DFT results

PdPtSc in Cmcm, #63 was studied in r2SCAN, where its bulk resistivity times mean free path along the axis where the product is largest equals 16.3 ×10⁻¹⁶ Ω m².
NOY₂ in R3̄m, #166 was studied in HSE06, where its formation energy equals -2.45 eV/atom.
Within r2SCAN+rVV10 with HSE06 band edges, aluminum on the silicon site in SSeSi in C2/m, #12 (at the chemical potential limit most favorable to the defect) (remark: further charges may be stable) is found to have an energy of formation for net charge 0 with the electron chemical potential at the VBM of 0.82 eV and an energy of formation for net charge -1 with the electron chemical potential at the VBM of 1.87 eV.
Within r2SCAN, Ti2CrRh in P4/mmm is found to have a volume-normalised absorption cross-section of a small spherical particle in water over 400–700 nm of 11 μm²/μm³ and a volume-normalised absorption cross-section of a small spherical particle in water over 700–1350 nm of 3.8 μm²/μm³.